First-principles data

ClO₂SbV in No. 11 by r2SCAN+U -> magnitude of e²qQ/h at the Sb site 441 MHz, highest-frequency Sb NQR line 123 MHz, Vzz(Cl) 9.20 ×10²¹ V/m², chlorine electric field gradient (EFG) asymmetry parameter 0.03, magnitude of e²qQ/h at the Cl site 18.2 MHz, highest-frequency Cl NQR line 9.09 MHz
Co₃NiRh₂Ti₂ in No. 69, uniaxial strain ∥ [001]: -1.2% by rev-vdW-DF2 -> density of states N(E) averaged over approximately EF ± 0.2 eV 1.134 states/eV per atom
zinc-blende beryllium telluride, [110] axis strained by -2.25%, remaining dimensions unchanged by GFN1-xTB (tight binding) -> strain-induced change in total energy 6.162 meV per atom, uniaxial stress σ (positive in tension) -4.178 GPa
In₂Se₄Yb in No. 66 by hybrid DFT (HSE06) -> theoretical smallest direct band-gap energy Eg,dir 1.44 eV, theoretical SOC-corrected band gap 0.89 eV, theoretical minimum vertical band gap in the presence of SOC 0.89 eV